First-principles data

Calculations on LaNbSi (P4/nmm) with vdW-DF-cx yield a unit-cell volume (6 atoms) of 133.6 Å³ and a volume per atom of 22.27 Å³.
With MACE-MPA-0 (machine-learned potential), we obtain for cubic zirconium oxide a unit-cell volume of 137.2 Å³ and a number of atoms in the cell of 12.
Calculations on Mn3Pt12Sn (#123) with r²SCAN yield a unit-cell volume of 244.6 Å³ and a number of formula units Z of 1.
With r²SCAN, we obtain for Li4RhH4 (#87) a unit-cell volume (Z = 2) of 159.3 Å³.
With r2SCAN+rVV10, we obtain for antimony(III) sulfide (Sb2S3) (#8) a unit-cell volume of 1052 Å³, a number of formula units Z of 8 and a volume per atom of 26.31 Å³.
Calculations on Hf3As4 (#220) with HSE yield a unit-cell volume of 531.2 Å³ and a number of formula units Z of 4.
Calculations on Hf2CuIn (P4/mmm) with WC yield a unit-cell volume of 74.02 Å³ and a number of atoms in the cell of 4.
With r2SCAN+U+rVV10, we obtain for AlMoBr8 (#63) a unit-cell volume of 1226 Å³, a number of atoms in the cell of 40 and a volume per atom of 30.65 Å³.
With PBEsol+D3, we obtain for InTe (P63/mmc) a unit-cell volume of 278.8 Å³ and a number of formula units Z of 4.
Calculations on InSnTe2 (P4/mmm) with TPSS yield a unit-cell volume of 126.2 Å³ and a number of atoms in the cell of 4.
With GGA-PBEsol, we obtain for WSi (#187) a unit-cell volume (Z = 1) of 29.37 Å³.
Calculations on Ca2Ge (Pnma) with r²SCAN yield a unit-cell volume of 332.5 Å³ and a number of atoms in the cell of 12.
With r²SCAN, we obtain for YSc2Rh3 (P4/mmm) a unit-cell volume of 105.9 Å³ and a number of formula units Z of 1.
With LDA, we obtain for GaB2N2Sb (#156) a unit-cell volume of 145.1 Å³, a number of formula units Z of 2 and a volume per atom of 12.09 Å³.
With GGA-PBE, we obtain for Na2PtAs2 (#63) a unit-cell volume of 458.8 Å³ and a number of atoms in the cell of 20.
With PET-OMAD-S (machine-learned potential), we obtain for InBP2 (#160) a unit-cell volume (hexagonal axes, Z = 3) of 213.0 Å³ and a volume per atom of 17.75 Å³.
With PET-OMat-S+D3(BJ) (machine-learned potential), we obtain for YTaBr8 (#3) a unit-cell volume of 326.1 Å³ and a number of atoms in the cell of 10.
Calculations on Cu2In2STe2Se (P1) with PET-MAD-S 1.6 (machine-learned potential) yield a unit-cell volume (8 atoms) of 210.4 Å³.
Calculations on Nb2CuIn (#123) with r²SCAN yield a unit-cell volume (4 atoms) of 68.36 Å³.
With PET-OMat-S (machine-learned potential), we obtain for Fe2CoCu (#63) a unit-cell volume (16 atoms) of 184.2 Å³.
With r²SCAN, we obtain for Y3CuGeSe7 (#173) a unit-cell volume of 564.2 Å³ and a number of atoms in the cell of 24.
Calculations on LaPt2B (#180) with GGA-PBE yield a unit-cell volume (Z = 3) of 214.9 Å³.
With r2SCAN+rVV10, we obtain for mercury(II) chromate (HgCrO4) (#141) a unit-cell volume (24 atoms) of 319.4 Å³.
Calculations on TiNbSi4 (#22) with GGA-PBEsol yield a unit-cell volume (Z = 4) of 338.2 Å³.